DFT results

trigonal Ag1 O6 Sb1 Te1 (P3̄1c), p-type transport | HSE06 + SOC | Seebeck coefficient (1e+18 cm⁻³ doping, 300 K): 768 μV K⁻¹ | Seebeck coefficient (1e+19 cm⁻³ doping, 300 K): 570 μV K⁻¹ | Seebeck coefficient (1e+20 cm⁻³ doping, 300 K): 372 μV K⁻¹ | Seebeck coefficient (1e+21 cm⁻³ doping, 300 K): 174 μV K⁻¹
BaCaZnTe3 (Cmcm), holes | HSE06 + SOC | Seebeck coefficient (1e+18 cm⁻³ doping, 300 K): 416 μV K⁻¹ | Seebeck coefficient (1e+19 cm⁻³ doping, 300 K): 233 μV K⁻¹ | Seebeck coefficient (1e+20 cm⁻³ doping, 300 K): 110 μV K⁻¹ | Seebeck coefficient (1e+21 cm⁻³ doping, 300 K): 28 μV K⁻¹
tetragonal selenium dioxide (P4₂/mbc), n-type carriers | r2SCAN + SOC | Seebeck coefficient (1e+18 cm⁻³ doping, 300 K): -567 μV K⁻¹ | Seebeck coefficient (1e+19 cm⁻³ doping, 300 K): -370 μV K⁻¹ | Seebeck coefficient (1e+20 cm⁻³ doping, 300 K): -189 μV K⁻¹ | Seebeck coefficient (1e+21 cm⁻³ doping, 300 K): -55 μV K⁻¹
orthorhombic Ba2 N2 Si1 (Cmce), n-type carriers | r2SCAN + SOC (remark: The undoped crystal's own electrons and holes change the coefficient by 10 μV/K or more up to 10²⁰ per cm³ at 300 K, up to 10²⁰ at 600 K and up to 10²¹ at 900 K, and the second set's often at heavier doping and lower temperature too. Those values hang on the overlap, and on giving electrons and holes the same relaxation time. r2SCAN can close a real gap) | Seebeck coefficient (1e+18 cm⁻³ doping, 300 K): 0 μV K⁻¹ | Seebeck coefficient (1e+19 cm⁻³ doping, 300 K): -9 μV K⁻¹ | Seebeck coefficient (1e+20 cm⁻³ doping, 300 K): -76 μV K⁻¹ | Seebeck coefficient (1e+21 cm⁻³ doping, 300 K): -28 μV K⁻¹
monoclinic Bi1 O3 Y1 (C2/m), p-type transport | HSE06 + SOC | Seebeck coefficient (1e+18 cm⁻³ doping, 300 K): 652 μV K⁻¹ | Seebeck coefficient (1e+19 cm⁻³ doping, 300 K): 454 μV K⁻¹ | Seebeck coefficient (1e+20 cm⁻³ doping, 300 K): 258 μV K⁻¹ | Seebeck coefficient (1e+21 cm⁻³ doping, 300 K): 79 μV K⁻¹
triclinic Al2 Se3 Te1 Zn1 (P1), n-type carriers | HSE06 + SOC | Seebeck coefficient (1e+18 cm⁻³ doping, 300 K): -318 μV K⁻¹ | Seebeck coefficient (1e+19 cm⁻³ doping, 300 K): -142 μV K⁻¹ | Seebeck coefficient (1e+20 cm⁻³ doping, 300 K): -59 μV K⁻¹
tetragonal B2 Rh5 Sc2 Si1 (P4/mbm), p-type transport | r2SCAN + SOC (remark: The undoped crystal's own electrons and holes change the coefficient by 10 μV/K or more up to 10²¹ per cm³ at 300 K, up to 10²¹ at 600 K and up to 10²¹ at 900 K, and the second set's often at heavier doping and lower temperature too. Those values, of which some even have their sign reversed, hang on the overlap, and on giving electrons and holes the same relaxation time. r2SCAN can close a real gap. HSE06 gives these bands no gap) | Seebeck coefficient (1e+18 cm⁻³ doping, 300 K): -11 μV K⁻¹ | Seebeck coefficient (1e+19 cm⁻³ doping, 300 K): -11 μV K⁻¹ | Seebeck coefficient (1e+20 cm⁻³ doping, 300 K): -11 μV K⁻¹ | Seebeck coefficient (1e+21 cm⁻³ doping, 300 K): -16 μV K⁻¹
hexagonal praseodymium bromide (P6₃/m), p-type transport | DFT-HSE06 | Seebeck coefficient (1e+18 cm⁻³ doping, 300 K): 737 μV K⁻¹ | Seebeck coefficient (1e+19 cm⁻³ doping, 300 K): 539 μV K⁻¹ | Seebeck coefficient (1e+20 cm⁻³ doping, 300 K): 344 μV K⁻¹ | Seebeck coefficient (1e+21 cm⁻³ doping, 300 K): 160 μV K⁻¹
hexagonal Au1 Ca1 Sb1 (P6₃/mmc), n-type carriers | r2SCAN + SOC (remark: The undoped crystal's own electrons and holes change the coefficient by 10 μV/K or more up to 10²⁰ per cm³ at 300 K, up to 10²⁰ at 600 K and up to 10²¹ at 900 K, and the second set's often at heavier doping and lower temperature too. Those values, of which some even have their sign reversed, hang on the overlap, and on giving electrons and holes the same relaxation time. r2SCAN can close a real gap) | Seebeck coefficient (1e+18 cm⁻³ doping, 300 K): 28 μV K⁻¹ | Seebeck coefficient (1e+19 cm⁻³ doping, 300 K): 25 μV K⁻¹ | Seebeck coefficient (1e+20 cm⁻³ doping, 300 K): -49 μV K⁻¹ | Seebeck coefficient (1e+21 cm⁻³ doping, 300 K): -42 μV K⁻¹
rhombohedral magnesium hafnate (R3c), n-type carriers | r2SCAN + SOC | Seebeck coefficient (1e+18 cm⁻³ doping, 300 K): -757 μV K⁻¹ | Seebeck coefficient (1e+19 cm⁻³ doping, 300 K): -559 μV K⁻¹ | Seebeck coefficient (1e+20 cm⁻³ doping, 300 K): -363 μV K⁻¹ | Seebeck coefficient (1e+21 cm⁻³ doping, 300 K): -178 μV K⁻¹
HgSnS (Cmcm), holes | r2SCAN + SOC (remark: The undoped crystal's own electrons and holes change the coefficient by 10 μV/K or more up to 10²⁰ per cm³ at 300 K, up to 10²⁰ at 600 K and up to 10²⁰ at 900 K, and the second set's often at heavier doping and lower temperature too. Those values, of which some even have their sign reversed, hang on the overlap, and on giving electrons and holes the same relaxation time. r2SCAN can close a real gap. HSE06 gives these bands no gap) | Seebeck coefficient (1e+18 cm⁻³ doping, 300 K): -15 μV K⁻¹ | Seebeck coefficient (1e+19 cm⁻³ doping, 300 K): -14 μV K⁻¹ | Seebeck coefficient (1e+20 cm⁻³ doping, 300 K): -4 μV K⁻¹ | Seebeck coefficient (1e+21 cm⁻³ doping, 300 K): 16 μV K⁻¹
monoclinic Ba1 Ga4 O7 (C2/c), p-type transport | r2SCAN + SOC | Seebeck coefficient (1e+18 cm⁻³ doping, 300 K): 688 μV K⁻¹ | Seebeck coefficient (1e+19 cm⁻³ doping, 300 K): 490 μV K⁻¹ | Seebeck coefficient (1e+20 cm⁻³ doping, 300 K): 289 μV K⁻¹ | Seebeck coefficient (1e+21 cm⁻³ doping, 300 K): 74 μV K⁻¹
rhombohedral Ag2 F6 Pt1 (R3̄), n-type carriers | HSE06 + SOC | Seebeck coefficient (1e+18 cm⁻³ doping, 300 K): -766 μV K⁻¹ | Seebeck coefficient (1e+19 cm⁻³ doping, 300 K): -568 μV K⁻¹ | Seebeck coefficient (1e+20 cm⁻³ doping, 300 K): -370 μV K⁻¹ | Seebeck coefficient (1e+21 cm⁻³ doping, 300 K): -178 μV K⁻¹
monoclinic Ba3 Ge2 N2 (P2₁/m), p-type transport | HSE06 + SOC | Seebeck coefficient (1e+18 cm⁻³ doping, 300 K): -4 μV K⁻¹ | Seebeck coefficient (1e+19 cm⁻³ doping, 300 K): -5 μV K⁻¹ | Seebeck coefficient (1e+20 cm⁻³ doping, 300 K): -5 μV K⁻¹ | Seebeck coefficient (1e+21 cm⁻³ doping, 300 K): -8 μV K⁻¹
tetragonal CsAuI3 perovskite (I4/mmm), holes | HSE06 + SOC | Seebeck coefficient (1e+18 cm⁻³ doping, 300 K): 490 μV K⁻¹ | Seebeck coefficient (1e+19 cm⁻³ doping, 300 K): 295 μV K⁻¹ | Seebeck coefficient (1e+20 cm⁻³ doping, 300 K): 124 μV K⁻¹ | Seebeck coefficient (1e+21 cm⁻³ doping, 300 K): 33 μV K⁻¹
MgCdTe2 (I-42d), electrons | HSE06 + SOC | Seebeck coefficient (1e+18 cm⁻³ doping, 300 K): -257 μV K⁻¹ | Seebeck coefficient (1e+19 cm⁻³ doping, 300 K): -96 μV K⁻¹ | Seebeck coefficient (1e+20 cm⁻³ doping, 300 K): -25 μV K⁻¹
orthorhombic Al1 F5 Zn1 (Immm), p-type transport | r2SCAN + SOC (remark: The holes are so heavy that they may hop rather than move in bands, which the calculation assumes) | Seebeck coefficient (1e+18 cm⁻³ doping, 300 K): 766 μV K⁻¹ | Seebeck coefficient (1e+19 cm⁻³ doping, 300 K): 568 μV K⁻¹ | Seebeck coefficient (1e+20 cm⁻³ doping, 300 K): 370 μV K⁻¹ | Seebeck coefficient (1e+21 cm⁻³ doping, 300 K): 177 μV K⁻¹
tetragonal As1 O5 Ta1 (P4/n), n-type carriers | r2SCAN + SOC | Seebeck coefficient (1e+18 cm⁻³ doping, 300 K): -489 μV K⁻¹ | Seebeck coefficient (1e+19 cm⁻³ doping, 300 K): -294 μV K⁻¹ | Seebeck coefficient (1e+20 cm⁻³ doping, 300 K): -123 μV K⁻¹ | Seebeck coefficient (1e+21 cm⁻³ doping, 300 K): -38 μV K⁻¹
Sr3Ta2O8 (C2/c), electrons | r2SCAN + SOC | Seebeck coefficient (1e+18 cm⁻³ doping, 300 K): -677 μV K⁻¹ | Seebeck coefficient (1e+19 cm⁻³ doping, 300 K): -479 μV K⁻¹ | Seebeck coefficient (1e+20 cm⁻³ doping, 300 K): -284 μV K⁻¹ | Seebeck coefficient (1e+21 cm⁻³ doping, 300 K): -110 μV K⁻¹
orthorhombic Li1 Na3 O7 P2 (C222₁), p-type transport | r2SCAN + SOC (remark: The holes are so heavy that they may hop rather than move in bands, which the calculation assumes) | Seebeck coefficient (1e+18 cm⁻³ doping, 300 K): 744 μV K⁻¹ | Seebeck coefficient (1e+19 cm⁻³ doping, 300 K): 546 μV K⁻¹ | Seebeck coefficient (1e+20 cm⁻³ doping, 300 K): 349 μV K⁻¹ | Seebeck coefficient (1e+21 cm⁻³ doping, 300 K): 165 μV K⁻¹
rhombohedral Cu3 S1 Te3 V1 (R3m), p-type transport | r2SCAN + SOC (remark: The undoped crystal's own electrons and holes change the coefficient by 10 μV/K or more up to 10¹⁸ per cm³ at 600 K and up to 10¹⁹ at 900 K, and the second set's often at heavier doping and lower temperature too. Those values hang on the gap, and on giving electrons and holes the same relaxation time. r2SCAN usually makes a gap too narrow. HSE06 gives these bands a gap of 0.99 eV) | Seebeck coefficient (1e+18 cm⁻³ doping, 300 K): 387 μV K⁻¹ | Seebeck coefficient (1e+19 cm⁻³ doping, 300 K): 196 μV K⁻¹ | Seebeck coefficient (1e+20 cm⁻³ doping, 300 K): 64 μV K⁻¹ | Seebeck coefficient (1e+21 cm⁻³ doping, 300 K): 51 μV K⁻¹
Zn3N2 (Ia-3), holes | r2SCAN + SOC (remark: The undoped crystal's own electrons and holes change the coefficient by 10 μV/K or more up to 10¹⁹ per cm³ at 300 K, up to 10²⁰ at 600 K and up to 10²⁰ at 900 K, and the second set's often at heavier doping and lower temperature too. Those values, of which some even have their sign reversed, hang on the gap, and on giving electrons and holes the same relaxation time. r2SCAN usually makes a gap too narrow. HSE06 gives these bands a gap of 0.93 eV) | Seebeck coefficient (1e+18 cm⁻³ doping, 300 K): -16 μV K⁻¹ | Seebeck coefficient (1e+19 cm⁻³ doping, 300 K): 401 μV K⁻¹ | Seebeck coefficient (1e+20 cm⁻³ doping, 300 K): 248 μV K⁻¹ | Seebeck coefficient (1e+21 cm⁻³ doping, 300 K): 87 μV K⁻¹
tetragonal rhenium nitride tetrachloride (I4), p-type transport | r2SCAN + SOC (remark: The undoped crystal's own electrons and holes change the coefficient by 10 μV/K or more up to 10¹⁹ per cm³ at 900 K, and the second set's often at heavier doping and lower temperature too. Those values hang on the gap, and on giving electrons and holes the same relaxation time. r2SCAN usually makes a gap too narrow. HSE06 gives these bands a gap of 1.87 eV) | Seebeck coefficient (1e+18 cm⁻³ doping, 300 K): 718 μV K⁻¹ | Seebeck coefficient (1e+19 cm⁻³ doping, 300 K): 520 μV K⁻¹ | Seebeck coefficient (1e+20 cm⁻³ doping, 300 K): 326 μV K⁻¹ | Seebeck coefficient (1e+21 cm⁻³ doping, 300 K): 161 μV K⁻¹
Ru2B3 (P63/mmc), holes | r2SCAN + SOC (remark: The undoped crystal's own electrons and holes change the coefficient by 10 μV/K or more up to 10²¹ per cm³ at 300 K, up to 10²¹ at 600 K and up to 10²¹ at 900 K, and the second set's often at heavier doping and lower temperature too. Those values hang on the overlap, and on giving electrons and holes the same relaxation time. r2SCAN can close a real gap) | Seebeck coefficient (1e+18 cm⁻³ doping, 300 K): 2 μV K⁻¹ | Seebeck coefficient (1e+19 cm⁻³ doping, 300 K): 2 μV K⁻¹ | Seebeck coefficient (1e+20 cm⁻³ doping, 300 K): 2 μV K⁻¹ | Seebeck coefficient (1e+21 cm⁻³ doping, 300 K): 2 μV K⁻¹